DFT results

| Formula | Space group | Theory | Volume [Å³/atom] |
|---|---|---|---|
| trigonal Bi2O2S (bismuth oxysulfide) | P-3m1 | PET-OMat-S+D3(BJ) (machine-learned potential) | 18 |